Crystal & Space group & Method & Result \\
\hline
SrAuSbTe$_3$ & P2$_1$/m, monoclinic & MACE-MPA-0 (machine-learned potential) & volume of the conventional unit cell (Z = 2) 392.8 Å³; volume per atom 32.74 Å³ \\
Si$_5$C$_2$Ge$_3$ & R3m, rhombohedral & DFT (LDA) & volume of the unit cell (hexagonal axes) 487.1 Å³; number of formula units Z 3; volume per atom 16.24 Å³ \\
Na2ZnGe2S6 & Cc & r²SCAN0 & unit cell volume 1020 Å³; number of formula units Z 4; volume per atom 23.18 Å³ \\
YAg$_3$Al$_2$ & P6/mmm, hexagonal & DFT (r2SCAN) & volume of the unit cell 115.1 Å³; number of atoms in the cell 6 \\
CaBiVO5 & Pbca & r²SCAN+U & unit cell volume 950.4 Å³; number of atoms in the cell 64 \\
ThRhGe & Cmcm, orthorhombic & DFT (r2SCAN) & cell volume 256.2 Å³; number of formula units Z 4; volume per atom 21.35 Å³ \\
Sn2SeTe & Pmn21 & DFT (LDA) & volume of the conventional unit cell 224.5 Å³; number of formula units Z 2; volume per atom 28.06 Å³ \\
TiGeO4 & I-4m2 & DFT-PBEsol & unit cell volume (12 atoms) 132.7 Å³ \\
CuBS2 & Pna21 & hybrid DFT (HSE06) & conventional cell volume (16 atoms) 227.7 Å³; volume per atom 14.23 Å³ \\
SiBCP & R3m & DFT-PBE & unit-cell volume (hexagonal axes) 136.4 Å³; number of atoms in the cell 12 \\
monoclinic CsH$_2$PO$_4$ & P2$_1$/m, monoclinic & DFT-PBE & volume of the conventional unit cell (16 atoms) 245.7 Å³; volume per atom 15.36 Å³ \\
TaHfSi & Fmmm & DFT-PBEsol & conventional cell volume 403.2 Å³; number of atoms in the cell 24 \\
Cd$_2$ZnS$_2$Se & Cm, monoclinic & Stillinger-Weber (force field) & unit-cell volume (Z = 2) 288.3 Å³ \\
CdIr$_2$Ga$_2$ & P4/mbm, tetragonal & PET-MAD-S 1.6 (machine-learned potential) & unit cell volume 154.1 Å³; number of formula units Z 2 \\
InAlSnO$_5$ & P6$_3$mc, hexagonal & r²SCAN+rVV10 & volume of the conventional unit cell 176.5 Å³; number of formula units Z 2 \\
alpha-LiNH$_2$ & - & DFT-PBE & unit-cell volume (32 atoms) 262.4 Å³ \\
Ni$_3$Sn$_4$ & C2/m, monoclinic & RPBE & unit-cell volume (14 atoms) 264.0 Å³ \\
Pd$_2$In & P-1, triclinic & DFT (r2SCAN) & volume of the conventional unit cell (6 atoms) 98.96 Å³ \\
EuAgTeF & P4/nmm, tetragonal & DFT-PBEsol & volume of the conventional unit cell 168.2 Å³; number of formula units Z 2; volume per atom 21.03 Å³ \\
Sc$_8$Pt$_6$SnGe & Fmm2, orthorhombic & DFT-PBEsol & conventional cell volume 1198 Å³; number of formula units Z 4 \\
Pd$_8$Ni$_3$Pt & P1, triclinic & PET-OMat-S (machine-learned potential) & conventional cell volume (12 atoms) 172.6 Å³ \\
Cu$_3$Sn$_4$O$_{12}$ & Im-3, cubic & DFT (r2SCAN) & volume of the unit cell 438.9 Å³; number of formula units Z 2 \\
WTiC2 & R-3m & DFT-PBE & unit cell volume (hexagonal axes) 123.3 Å³; number of formula units Z 3; volume per atom 10.27 Å³ \\
AgAu$_5$I$_6$ & C2/m, monoclinic & HSE06+D3 & unit cell volume 750.5 Å³; number of atoms in the cell 24 \\